First-principles data

Crystal, Symmetry, Case, Functional, E(1+/0) - E_VBM [eV], E_CBM - E(1+/0) [eV], E(0/1−) - E_VBM [eV], E_CBM - E(0/1−) [eV], E(1−/2−) - E_VBM [eV], E_CBM - E(1−/2−) [eV]
GaAl2As3, Cc, Cr on Ga's site, r2SCAN with HSE06 band edges, 0.36, 1.71, 1.15, 0.93, 1.89, 0.19